Zn3Ag8Sr3 [C2/m] | DFT (r2SCAN) | unit cell volume (28 atoms) 609.6 Å³
Mn3NaB2O9 [C2/m] | DFT (r2SCAN) | unit cell volume (Z = 2) 293.1 Å³
La4RuGa [C2/c] | DFT (r2SCAN) | cell volume V (Z = 4) 719.0 Å³
Al2MgSe4 spinel | SevenNet-l3i5 (machine-learned potential) | unit cell volume (56 atoms) 1273 Å³
VBa2S4 [Pnma] | DFT (r2SCAN) | cell volume 758.0 Å³ | number of atoms in the cell 28 | volume per atom 27.07 Å³
NbHfSr2O6 [P4/mmm] | DFT (PBE) | volume of the conventional unit cell 138.0 Å³ | number of atoms in the cell 10
CdMgS2 [P-4m2] | DFT (r2SCAN) | unit cell volume 95.92 Å³ | number of formula units Z 1 | volume per atom 23.98 Å³
Tl3Er [Pm-3m] | DFT (PBEsol) (remark: not the ground state) | conventional cell volume (Z = 1) 103.6 Å³ | volume per atom 25.90 Å³
orthorhombic perovskite potassium niobate | r2SCANh | cell volume V 129.1 Å³ | number of formula units Z 2
VFePbO5 [C2/c] | r2SCAN+U | volume of the unit cell (32 atoms) 430.1 Å³
orthorhombic tridymite (SiO2) [C2221] | non-SCC DFTB (tight binding) | volume of the conventional unit cell 333.8 Å³ | number of formula units Z 8
HfMg2O4 [C2/m] | DFT (PBEsol) | unit-cell volume (14 atoms) 178.5 Å³ | volume per atom 12.75 Å³
HfZrC2 [P4/mmm] | DFT (PBEsol) | unit cell volume 49.93 Å³ | number of formula units Z 1
Pt10GaTiP2 [I4/mmm] | DFT (r2SCAN) | volume of the conventional unit cell (Z = 2) 424.6 Å³
Pt6Ni2Al [C2/m] | DFT (PBEsol) | unit-cell volume 249.3 Å³ | number of atoms in the cell 18
GaCr4 [I4/m] | DFT (r2SCAN) | unit cell volume (10 atoms) 117.9 Å³
CuNi [Cmmm] | DFT (PBEsol) | unit cell volume (4 atoms) 43.41 Å³
rock-salt ScN [Fm-3m] | r2SCAN+rVV10 | unit cell volume 91.10 Å³ | number of formula units Z 4
K2Cs2RbF5 [C2/m] | PET-MAD-S 1.6 (machine-learned potential) | volume of the unit cell 453.8 Å³ | number of atoms in the cell 20
Mg3AsN [P63/mmc] | r2SCAN+rVV10 | unit cell volume (Z = 6) 452.7 Å³
wurtzite zinc oxide [P63mc] | PBE+D3(BJ) | volume of the unit cell (Z = 2) 48.57 Å³ | volume per atom 12.14 Å³
cubic CuLaO3 | r2SCAN+rVV10 | volume of the unit cell 56.10 Å³ | number of atoms in the cell 5 | volume per atom 11.22 Å³
TiRu3 [Imm2] | PET-OMat-S (machine-learned potential) | unit cell volume 113.9 Å³ | number of atoms in the cell 8
Zn4CuPt3 [I4/mmm] | DFT (r2SCAN) | volume of the unit cell (16 atoms) 221.1 Å³